Simulation summary

CuNiS₄ (C2/c) by DFT-r2SCAN => Curie transition temperature 86 K, magnetic transition temperature (MFA) 108 K, Curie–Weiss temperature 108 K, magnon band width 93 meV
delafossite AuAlO₂ (R-3m) by DFT-HSE06 => computed energy band gap 1.74 eV
1T-TiTe2 (P-3m1) by DFT-r2SCAN => phonon-limited resistivity at 300 K along the most conductive direction (r2SCAN) 62.54 μΩ-cm, resistivity anisotropy ρ_max/ρ_min (r2SCAN) 7.57, ρph(77 K) from Ziman's formula with r2SCAN 15.24 μΩ-cm, r2SCAN phonon-limited TCR at 300 K 0.354 % per K, r2SCAN Drude scattering time τ at 300 K 9.8 fs, intraband plasma energy at the r2SCAN level 2.38 eV
half-Heusler VCoSn by DFT-r2SCAN => highest electromechanical coupling k² in the thickness-shear mode 28.6 %, max. e31,f (clamped film) 4.07 C/m², maximum piezoelectric energy-harvesting figure of merit (FOM) 36.3 GPa
(11-21) ErAgPb surface (P-62m), outermost layer a half-occupied layer of AgPb, subsurface Er by DFT-r2SCAN => electron work function 3.67 eV
Al₂NiCu₂ (I4/mmm) by MACE-MPA-0 (machine-learned potential) (remark: without LO-TO splitting) => highest Γ-point phonon frequency 335 cm⁻¹
TaVFe₄ (F-43m) by r²SCAN + SOC => orbital moment of Ta for a-axis magnetisation -0.038 μ_B, orbital moment of V for a-axis magnetisation -0.103 μ_B, orbital moment of Fe for a-axis magnetisation 0.066 μ_B
Hg₄Se₃Te (R3m), +2.4% biaxial strain parallel to (11-20), zero out-of-plane strain by Stillinger-Weber (force field) (remark: without LO-TO splitting) => highest Γ-point phonon frequency 203 cm⁻¹
In₂Se₅ (I4/m), at 600 kelvin by r²SCAN+rVV10 => cutoff frequency for 50% of the phonon heat transport 32 cm⁻¹, cutoff frequency for 90% of the phonon heat transport 80 cm⁻¹
HfNiGe₂ (Pmn2₁) by DFT-r2SCAN => DOS near EF (about ±0.2 eV) 0.384 states/eV per atom
Co3Rh5 (P-6m2), double counting: fixed, bands: r2scan, kelvin: 600 by r²SCAN+DMFT at 600 K with a fixed double counting, paramagnetic => charge gap of the paramagnetic DMFT solution 0.0 eV, maximum single-axis long-lived local moment of the paramagnetic phase from DMFT 0.96 μ_B, largest DMFT instantaneous local moment m_inst along the spin quantisation axis 1.71 μ_B
K3Ac2PuO6 (C2/m) by r²SCAN+U => energy above the ground-state hull 11 meV atom⁻¹, density 6.55 g/cm3